## Sc6CrTe2 (space group P-62m)
r2SCAN meta-GGA results
EFG tensor eigenvalue V_zz for Cr: 2.75 ×10²¹ V/m²
(V_xx − V_yy)/V_zz at the Cr site: 0.00
magnitude of e²qQ/h at the Cr site: 9.97 MHz
max. NQR freq. (Cr): 4.98 MHz
EFG tensor eigenvalue V_zz for Te: -4.14 ×10²¹ V/m²
(V_xx − V_yy)/V_zz at the Te site: 0.00

## C20H14O2 (space group P-1)
r2SCAN+rVV10 results
EFG tensor eigenvalue V_zz for O: -18.0 ×10²¹ V/m²
(V_xx − V_yy)/V_zz at the O site: 0.25
magnitude of e²qQ/h at the O site: 11.2 MHz
max. NQR freq. (O): 3.30 MHz

## Ta4FeZn (space group No. 124)
r2SCAN meta-GGA results
EFG tensor eigenvalue V_zz for Ta: 11.6 ×10²¹ V/m²
(V_xx − V_yy)/V_zz at the Ta site: 0.16
magnitude of e²qQ/h at the Ta site: 891 MHz
max. NQR freq. (Ta): 191 MHz
EFG tensor eigenvalue V_zz for Fe: 0.44 ×10²¹ V/m²
(V_xx − V_yy)/V_zz at the Fe site: 0.00

## V2Rh9Pt (space group No. 123)
r2SCAN meta-GGA results
EFG tensor eigenvalue V_zz for V: -0.40 ×10²¹ V/m²
(V_xx − V_yy)/V_zz at the V site: 0.00
magnitude of e²qQ/h at the V site: 0.506 MHz
max. NQR freq. (V): 0.108 MHz

## La3Se2S (space group No. 71)
r2SCAN+rVV10 results
EFG tensor eigenvalue V_zz for Se: -0.93 ×10²¹ V/m²
(V_xx − V_yy)/V_zz at the Se site: 0.35
EFG tensor eigenvalue V_zz for S: 1.06 ×10²¹ V/m²
(V_xx − V_yy)/V_zz at the S site: 0.13
magnitude of e²qQ/h at the S site: 1.78 MHz
max. NQR freq. (S): 0.891 MHz

## LaCu9Zn3 (space group No. 12)
r2SCAN meta-GGA results
EFG tensor eigenvalue V_zz for La: -3.16 ×10²¹ V/m²
(V_xx − V_yy)/V_zz at the La site: 0.83
magnitude of e²qQ/h at the La site: 15.7 MHz
max. NQR freq. (La): 3.12 MHz

## SrMg4Ag (space group Pmma)
r2SCAN meta-GGA results
EFG tensor eigenvalue V_zz for Sr: 2.85 ×10²¹ V/m²
(V_xx − V_yy)/V_zz at the Sr site: 0.34
magnitude of e²qQ/h at the Sr site: 21.0 MHz
max. NQR freq. (Sr): 3.47 MHz
EFG tensor eigenvalue V_zz for Ag: 2.83 ×10²¹ V/m²
(V_xx − V_yy)/V_zz at the Ag site: 0.34

## V3Mn (space group No. 223)
r2SCAN meta-GGA results
EFG tensor eigenvalue V_zz for V: 4.81 ×10²¹ V/m²
(V_xx − V_yy)/V_zz at the V site: 0.00
magnitude of e²qQ/h at the V site: 6.05 MHz
max. NQR freq. (V): 1.30 MHz
EFG tensor eigenvalue V_zz for Mn: 0.00 ×10²¹ V/m²